DFT results

Task: estimate the PBEsol result for trigonal Cu₂YCaGe₂ in P3̄m1.
Answer: cell volume V (6 atoms) 113.9 Å³

Q: What does r2SCAN give for VFeCoRh in Pmmm (remark: doubtful)?
A: The cell volume V (Z = 1) is 49.87 Å³.

Task: estimate the r2SCAN result for cubic MgSc in Fd3̄m.
Answer: cell volume V (Z = 8) 377.0 Å³

Q: What does PET-OMAD-S (machine-learned potential) give for rhombohedral AlScN₂ in R3̄m?
A: The cell volume V (hexagonal axes) is 116.8 Å³ and the number of formula units Z is 3.